Calculated properties

| Formula | Space group | Method | Result |
|---|---|---|---|
| cubic CuSc$_{3}$O | Pm-3m, cubic | r2SCAN meta-GGA | minimum Sc–O interatomic distance 2.16 Å; minimum Sc–Cu interatomic distance 3.06 Å |
| Hf2Rh3Sn2 | R3m | r2SCAN meta-GGA | minimum Hf–Rh interatomic distance 2.71 Å; minimum Rh–Sn interatomic distance 2.72 Å |
| K2PbSnCl6 | R3 | r²SCAN+rVV10 | minimum Sn–Cl interatomic distance 2.69 Å; minimum Pb–Cl interatomic distance 2.77 Å; minimum K–Cl interatomic distance 3.07 Å |
| orthorhombic Sn$_{2}$Tl$_{2}$CsCl$_{7}$ | Imm2, orthorhombic | r²SCAN+rVV10 | minimum Sn–Cl interatomic distance 2.51 Å; minimum Tl–Cl interatomic distance 2.98 Å; minimum Cs–Cl interatomic distance 3.55 Å |
| rhombohedral Cu$_{9}$S$_{5}$ | - | r2SCAN meta-GGA | minimum Cu–S interatomic distance 2.24 Å; shortest Cu–Cu bond length 2.63 Å |
| orthorhombic RbCsAs | Pmma, orthorhombic | r²SCAN+rVV10 | shortest As–As bond length 2.40 Å; minimum Rb–As interatomic distance 3.48 Å; minimum Cs–As interatomic distance 3.65 Å |
| C12H14O10 | P-1 | r²SCAN+rVV10 | minimum H–O interatomic distance 0.98 Å; minimum C–H interatomic distance 1.08 Å; minimum C–O interatomic distance 1.22 Å; shortest C–C bond length 1.39 Å |
| orthorhombic Fe$_{14}$MnSi | Cmmm, orthorhombic | r2SCAN meta-GGA | shortest Fe–Fe bond length 2.45 Å; minimum Fe–Si interatomic distance 2.48 Å; minimum Mn–Fe interatomic distance 2.48 Å |
| monoclinic C$_{12}$H$_{6}$O$_{4}$S$_{2}$ | P2$_{1}$/c, monoclinic | r²SCAN+rVV10 | minimum C–H interatomic distance 1.08 Å; shortest C–C bond length 1.33 Å; minimum C–O interatomic distance 1.37 Å; minimum C–S interatomic distance 1.72 Å |
| tetragonal PdIr$_{3}$Sr$_{2}$Si$_{4}$ | P-4m2, tetragonal | r2SCAN meta-GGA | minimum Ir–Si interatomic distance 2.45 Å; minimum Pd–Si interatomic distance 2.46 Å; minimum Sr–Ir interatomic distance 3.23 Å |
| triclinic C$_{16}$H$_{12}$N$_{2}$O$_{2}$ | P-1, triclinic | r²SCAN+rVV10 | minimum C–H interatomic distance 1.08 Å; minimum C–O interatomic distance 1.24 Å; shortest C–C bond length 1.36 Å; minimum C–N interatomic distance 1.37 Å |
| GePS | Pnna | r²SCAN+rVV10 | minimum Ge–S interatomic distance 2.22 Å; shortest P–P bond length 2.22 Å |
| Ca4Pd3Zn | I4/mcm | r2SCAN meta-GGA | minimum Pd–Zn interatomic distance 2.66 Å; shortest Pd–Pd bond length 2.83 Å; minimum Ca–Pd interatomic distance 2.97 Å |
| tetragonal CdPd$_{5}$P | P4/mmm, tetragonal | r2SCAN meta-GGA | minimum Pd–P interatomic distance 2.41 Å; minimum Pd–Cd interatomic distance 2.78 Å |
| orthorhombic Al$_{5}$Ag$_{3}$Sr$_{2}$ | Ibam, orthorhombic | r2SCAN meta-GGA | minimum Ag–Al interatomic distance 2.65 Å; minimum Sr–Ag interatomic distance 3.36 Å |
| tetragonal PbTh | I4$_{1}$/amd, tetragonal | r2SCAN meta-GGA | minimum Th–Pb interatomic distance 3.31 Å |
| cubic Rb$_{2}$Po | Fm-3m, cubic | r²SCAN+rVV10 | minimum Rb–Po interatomic distance 3.75 Å |
| orthorhombic AuRhLa$_{2}$ | Amm2, orthorhombic | r2SCAN meta-GGA | minimum La–Rh interatomic distance 2.62 Å; minimum Rh–Au interatomic distance 3.06 Å; minimum La–Au interatomic distance 3.10 Å |
| Na2Ni2NpSe4 | P-1 | r2SCAN meta-GGA | minimum Ni–Se interatomic distance 2.41 Å; minimum Np–Se interatomic distance 2.83 Å; minimum Na–Se interatomic distance 3.02 Å |
| PdPt3In2Te6 | P-3m1 | r²SCAN+rVV10 | minimum Pt–Te interatomic distance 2.64 Å; minimum Pd–Te interatomic distance 2.74 Å; minimum Pt–In interatomic distance 2.82 Å |
| tetragonal RuSnFeO$_{6}$ | P4$_{2}$nm, tetragonal | r²SCAN+U | minimum Ru–O interatomic distance 1.95 Å; minimum Fe–O interatomic distance 2.01 Å; minimum Sn–O interatomic distance 2.05 Å |
| ThGeO4 | I41/a | r2SCAN meta-GGA | minimum Ge–O interatomic distance 1.77 Å; minimum Th–O interatomic distance 2.39 Å |
| rhombohedral Al$_{3}$GaSc$_{4}$ | R-3m, rhombohedral | r2SCAN meta-GGA | minimum Sc–Ga interatomic distance 2.87 Å; minimum Sc–Al interatomic distance 2.88 Å |
| orthorhombic FeRb$_{2}$F$_{5}$ | Pnma, orthorhombic | r²SCAN+U | minimum Fe–F interatomic distance 1.90 Å; minimum Rb–F interatomic distance 2.82 Å |
| monoclinic Sn$_{2}$RhBa$_{2}$ | C2/m, monoclinic | r2SCAN meta-GGA | minimum Rh–Sn interatomic distance 2.70 Å; minimum Ba–Sn interatomic distance 3.47 Å; minimum Ba–Rh interatomic distance 3.48 Å |
| orthorhombic Ag$_{2}$Rb$_{4}$SbP | Amm2, orthorhombic | r²SCAN+rVV10 | minimum Ag–P interatomic distance 2.44 Å; minimum Ag–Sb interatomic distance 2.69 Å; shortest Rb–Rb bond length 3.47 Å; minimum Rb–P interatomic distance 3.57 Å |
| orthorhombic Ti$_{2}$Ge$_{3}$ | Cmce, orthorhombic | r2SCAN meta-GGA | minimum Ti–Ge interatomic distance 2.55 Å |
| rhombohedral NpTlNa$_{2}$Br$_{6}$ | R3, rhombohedral | r²SCAN+rVV10 | minimum Na–Br interatomic distance 2.89 Å; minimum Np–Br interatomic distance 2.90 Å; minimum Tl–Br interatomic distance 3.21 Å |
| orthorhombic Al$_{3}$Au$_{2}$Ba | Cmcm, orthorhombic | r2SCAN meta-GGA | minimum Au–Al interatomic distance 2.61 Å; shortest Al–Al bond length 2.68 Å; minimum Ba–Al interatomic distance 3.50 Å |
| Ag3CuRh2O6 | C2/m | r²SCAN+U | minimum Cu–O interatomic distance 2.00 Å; minimum Rh–O interatomic distance 2.02 Å; minimum Ag–O interatomic distance 2.09 Å |
| cubic AlPtRhMg | F-43m, cubic | r2SCAN meta-GGA | minimum Mg–Pt interatomic distance 2.64 Å; minimum Mg–Rh interatomic distance 2.64 Å; minimum Rh–Al interatomic distance 2.64 Å |
| tetragonal AlGaIr$_{2}$Ni$_{2}$Ti$_{2}$ | P-4m2, tetragonal | r2SCAN meta-GGA | minimum Ir–Al interatomic distance 2.61 Å; minimum Ti–Ir interatomic distance 2.61 Å; minimum Ni–Ga interatomic distance 2.62 Å; minimum Ti–Ni interatomic distance 2.62 Å |